Simulation summary

- cubic MgLaBaSbO6 (#216), electrons as charge carriers: HSE06 + spin-orbit coupling peak thermoelectric power factor per relaxation time at 900 K 42 ×10¹⁰ W/(m K² s)
- C40 CrSi2, positive charge carriers (holes): r²SCAN + spin-orbit coupling (remark: The undoped crystal's own electrons and holes change the coefficient by 10 μV/K or more up to 10¹⁹ per cm³ at 600 K and up to 10²⁰ at 900 K, and the second set's often at heavier doping and lower temperature too. Those values hang on the gap, and on giving electrons and holes the same relaxation time. HSE06 gives these bands a gap of 1.37 eV) peak thermoelectric power factor per relaxation time at room temperature for a thermopower magnitude of 100 μV/K or more 14 ×10¹⁰ W/(m K² s)
- SiS2-type BeBr2, positive charge carriers (holes): HSE06 + spin-orbit coupling peak thermoelectric power factor per relaxation time at room temperature 18 ×10¹⁰ W/(m K² s), peak thermoelectric power factor per relaxation time at 600 K 27 ×10¹⁰ W/(m K² s), peak thermoelectric power factor per relaxation time at 900 K 28 ×10¹⁰ W/(m K² s)
- ScInF6 (R-3), electrons: r²SCAN + spin-orbit coupling peak thermoelectric power factor per relaxation time at room temperature for a thermopower magnitude of 100 μV/K or more 3.4 ×10¹⁰ W/(m K² s), peak thermoelectric power factor per relaxation time at 600 K for a thermopower magnitude of 100 μV/K or more 22 ×10¹⁰ W/(m K² s)
- MgCd2S3 (Cmc21), holes: HSE06 + spin-orbit coupling peak thermoelectric power factor per relaxation time at room temperature for a thermopower magnitude of 100 μV/K or more 12 ×10¹⁰ W/(m K² s)
- alpha-La2S3, positive charge carriers (holes): HSE06 + spin-orbit coupling peak thermoelectric power factor per relaxation time at room temperature 12 ×10¹⁰ W/(m K² s), peak thermoelectric power factor per relaxation time at 600 K 24 ×10¹⁰ W/(m K² s), peak thermoelectric power factor per relaxation time at 900 K 31 ×10¹⁰ W/(m K² s)
- LaGaOS2 (Pbcm), holes: r²SCAN + spin-orbit coupling peak thermoelectric power factor per relaxation time at room temperature 11 ×10¹⁰ W/(m K² s), peak thermoelectric power factor per relaxation time at 600 K 21 ×10¹⁰ W/(m K² s), peak thermoelectric power factor per relaxation time at 900 K 28 ×10¹⁰ W/(m K² s)
- trigonal Sn2As2Te5 (#164), positive charge carriers (holes): HSE06 + spin-orbit coupling peak thermoelectric power factor per relaxation time at room temperature 22 ×10¹⁰ W/(m K² s), peak thermoelectric power factor per relaxation time at 600 K 37 ×10¹⁰ W/(m K² s), peak thermoelectric power factor per relaxation time at 900 K 55 ×10¹⁰ W/(m K² s)
- rhombohedral ScKS2 (#166), positive charge carriers (holes): HSE06 + spin-orbit coupling peak thermoelectric power factor per relaxation time at room temperature 11 ×10¹⁰ W/(m K² s), peak thermoelectric power factor per relaxation time at 600 K 26 ×10¹⁰ W/(m K² s), peak thermoelectric power factor per relaxation time at 900 K 39 ×10¹⁰ W/(m K² s)
- delafossite-type NbCuN2, electrons as charge carriers: r²SCAN + spin-orbit coupling (remark: The undoped crystal's own electrons and holes change the coefficient by 10 μV/K or more up to 10¹⁸ per cm³ at 600 K and up to 10¹⁹ at 900 K, and the second set's often at heavier doping and lower temperature too. Those values hang on the gap, and on giving electrons and holes the same relaxation time. r2SCAN usually makes a gap too narrow. HSE06 gives these bands a gap of 1.12 eV) peak thermoelectric power factor per relaxation time at room temperature 12 ×10¹⁰ W/(m K² s), peak thermoelectric power factor per relaxation time at 600 K 44 ×10¹⁰ W/(m K² s), peak thermoelectric power factor per relaxation time at 900 K 86 ×10¹⁰ W/(m K² s)
- orthorhombic CrCaO4 (#63), electrons as charge carriers: HSE06 + spin-orbit coupling peak thermoelectric power factor per relaxation time at room temperature 17 ×10¹⁰ W/(m K² s), peak thermoelectric power factor per relaxation time at 600 K 23 ×10¹⁰ W/(m K² s), peak thermoelectric power factor per relaxation time at 900 K 22 ×10¹⁰ W/(m K² s)
- rhombohedral Tl6TeO12 (#148), positive charge carriers (holes): r²SCAN + spin-orbit coupling (remark: The undoped crystal's own electrons and holes change the coefficient by 10 μV/K or more up to 10²⁰ per cm³ at 300 K, up to 10²¹ at 600 K and up to 10²¹ at 900 K, and the second set's often at heavier doping and lower temperature too. Those values, of which some even have their sign reversed, hang on the gap, and on giving electrons and holes the same relaxation time. r2SCAN usually makes a gap too narrow. HSE06 gives these bands a gap of 0.81 eV; The holes are so heavy that they may hop rather than move in bands, which the calculation assumes) peak thermoelectric power factor per relaxation time at room temperature 11 ×10¹⁰ W/(m K² s), peak thermoelectric power factor per relaxation time at 600 K 7.0 ×10¹⁰ W/(m K² s), peak thermoelectric power factor per relaxation time at 900 K 0.35 ×10¹⁰ W/(m K² s)